{"formula": "MgHfO2", "sg": "R3m", "xc": "hybrid DFT (HSE06)", "remark": "or more", "largest principal hole effective mass (HSE06) [m₀]": 50, "HSE06 minimum direct VB1–VB2 splitting near the VBM [eV]": 3.00}